Simulation summary

compound	symmetry	case	functional	energy difference ΔE with respect to the unstrained lattice [meV atom⁻¹]	mean biaxial stress (tension positive) [GPa]
fluorite-type SrCl$_{2}$	Fm$\bar{3}$m	(001) in-plane biaxial strain of +3%, no out-of-plane cell relaxation	LAK	13.60	2.627